Calculated properties

According to DFT (r2SCAN), orthorhombic Ga4Cu2YCa in Amm2 (remark: metallic, and in good metals electrons carry most of the heat) has a κ_el at 300 K from the Wiedemann–Franz relation of 31 W/(m·K), a Pugh ratio (K/G) of 1.62, a longitudinal wave speed c_L of 4.86 km s⁻¹, a sound velocity v_T (shear mode) of 2.83 km s⁻¹, a Debye velocity of 3.14 km s⁻¹, a θ_D of 358 K and a minimum lattice thermal conductivity of 0.86 W/(m·K). According to DFT (r2SCAN), Ca2LaRh in Cmcm (remark: metallic, and in good metals electrons carry most of the heat) has a κ_el at 300 K from the Wiedemann–Franz relation of 12 W/(m·K), a Pugh ratio (K/G) of 1.76, a longitudinal wave speed c_L of 3.40 km s⁻¹, a sound velocity v_T (shear mode) of 1.94 km s⁻¹, a Debye velocity of 2.15 km s⁻¹, a θ_D of 202 K and a minimum lattice thermal conductivity of 0.40 W/(m·K). At the DFT (r2SCAN) level, beta1-AlCu3 (remark: metallic, and in good metals electrons carry most of the heat) shows a κ_el at 300 K from the Wiedemann–Franz relation of 170 W/(m·K), a longitudinal wave speed c_L of 5.30 km s⁻¹, a sound velocity v_T (shear mode) of 2.41 km s⁻¹, a Debye velocity of 2.71 km s⁻¹, a θ_D of 352 K and a minimum lattice thermal conductivity of 1.1 W/(m·K). According to DFT (r2SCAN), CaZn2GaAl in Imm2 (remark: metallic, and in good metals electrons carry most of the heat) has a κ_el at 300 K from the Wiedemann–Franz relation of 59 W/(m·K), a Pugh ratio (K/G) of 1.78, a longitudinal wave speed c_L of 4.99 km s⁻¹, a sound velocity v_T (shear mode) of 2.83 km s⁻¹, a Debye velocity of 3.15 km s⁻¹, a θ_D of 352 K and a minimum lattice thermal conductivity of 0.84 W/(m·K). At the DFT (r2SCAN) level, cubic In12RhLa4 in Im-3m (remark: metallic, and in good metals electrons carry most of the heat) shows a κ_el at 300 K from the Wiedemann–Franz relation of 25 W/(m·K), a Pugh ratio (K/G) of 1.58, a longitudinal wave speed c_L of 3.90 km s⁻¹, a sound velocity v_T (shear mode) of 2.28 km s⁻¹, a Debye velocity of 2.53 km s⁻¹, a θ_D of 255 K and a minimum lattice thermal conductivity of 0.54 W/(m·K). According to DFT (r2SCAN), hexagonal InTi4GeC2 in P-6m2 (remark: metallic, and in good metals electrons carry most of the heat) has a κ_el at 300 K from the Wiedemann–Franz relation of 36 W/(m·K), a Pugh ratio (K/G) of 1.36, a longitudinal wave speed c_L of 7.11 km s⁻¹, a sound velocity v_T (shear mode) of 4.33 km s⁻¹, a Debye velocity of 4.79 km s⁻¹, a θ_D of 589 K and a minimum lattice thermal conductivity of 1.5 W/(m·K). At the DFT (r2SCAN) level, hexagonal AgMgLa in P-62m (remark: metallic, and in good metals electrons carry most of the heat) shows a κ_el at 300 K from the Wiedemann–Franz relation of 8.8 W/(m·K), a Pugh ratio (K/G) of 3.73, a longitudinal wave speed c_L of 3.45 km s⁻¹, a sound velocity v_T (shear mode) of 1.53 km s⁻¹, a Debye velocity of 1.73 km s⁻¹, a θ_D of 173 K and a minimum lattice thermal conductivity of 0.41 W/(m·K). At the DFT (r2SCAN) level, tetragonal In2AgY in I4/mmm (remark: metallic, and in good metals electrons carry most of the heat) shows a κ_el at 300 K from the Wiedemann–Franz relation of 42 W/(m·K), a Pugh ratio (K/G) of 1.90, a longitudinal wave speed c_L of 3.90 km s⁻¹, a sound velocity v_T (shear mode) of 2.17 km s⁻¹, a Debye velocity of 2.41 km s⁻¹, a θ_D of 253 K and a minimum lattice thermal conductivity of 0.57 W/(m·K).